Calculated properties

Lu3ScO6 in R-3, #148 / DFT (r2SCAN) / root-mean-square displacement of Lu along one axis at 298 K: 0.060 Å / root-mean-square displacement of Sc along one axis at 298 K: 0.063 Å / root-mean-square displacement of O along one axis at 298 K: 0.073 Å
TiPd7 in Fm-3m, -1.5% biaxial strain in the (001) plane / hybrid DFT (HSE06) / theoretical bandgap: 0.0 eV
CsFeMo2O8 in P-3m1, #164 / r2SCAN+U (remark: the magnetic order is undecided) / net spin moment: 0.0 μ_B/atom
CaSn2F6 in P-1, interstitial H / r2SCAN+rVV10 with HSE06 band edges / (+/-) transition level above the valence band: 2.52 eV / (+/-) transition level below the conduction band: 1.78 eV
Sr4RhTaO8 in Cmmm, #65, O vacancy defect (Vac_{O}), 4i site at (0, 0.16, 0) / r2SCAN with HSE06 band edges (remark: further charges may be stable) / full width at half maximum of the emission band at 300 K for electron capture at charge +1: 0.53 eV
B20 CrSi, dilute Ca impurity / DFT (r2SCAN) (remark: it replaces Cr) / enthalpy of solution at saturation: 3.12 eV / change in volume on solute incorporation: 17.2 Å³ per solute atom
NpPu2F8 in C2/m / hybrid DFT (HSE06) / theoretical bandgap: 0.0 eV
MgCdHg4Te6 in P3m1, #156 / DFT (r2SCAN) / lowest optical-branch frequency at the BZ center (negative for an imaginary mode): 14.88 cm-1